DFT results

Q: What does r2SCAN give for CsAlMo2O8 (P-3m1)?
A: The volume of the conventional unit cell is 217.6 Å³ and the number of formula units Z is 1.

Task: estimate the HSE06 result for Pb<sub>2</sub>BaTe<sub>3</sub> (P-3m1, No. 164).
Answer: volume of the conventional unit cell (Z = 1) 225.5 Å³

Task: estimate the PBEsol result for Nb<sub>3</sub>HfC<sub>4</sub> (P-3m1, No. 164).
Answer: volume of the conventional unit cell (8 atoms) 90.16 Å³

Q: What does PET-OMAD-S (machine-learned potential) give for CSi<sub>3</sub> (R3m, No. 160)?
A: The volume of the conventional unit cell (hexagonal axes, 12 atoms) is 174.5 Å³.

Task: estimate the rev-vdW-DF2 result for AlBP<sub>2</sub> (C2/m, No. 12).
Answer: volume of the conventional unit cell 484.0 Å³ and number of atoms in the cell 32

Q: What does PBEsol give for PbGe3 (C2/m)?
A: The volume of the conventional unit cell is 431.6 Å³ and the number of formula units Z is 4.

Q: What does r2SCAN give for Al<sub>2</sub>Si<sub>5</sub>As<sub>2</sub> (P3m1, No. 156)?
A: The volume of the conventional unit cell (18 atoms) is 384.1 Å³ and the volume per atom is 21.34 Å³.

Task: estimate the r2SCAN+D3(BJ) result for C<sub>5</sub>H<sub>10</sub>N<sub>2</sub>Se<sub>2</sub> (C2/c, No. 15).
Answer: volume of the conventional unit cell (76 atoms) 736.1 Å³ and volume per atom 9.686 Å³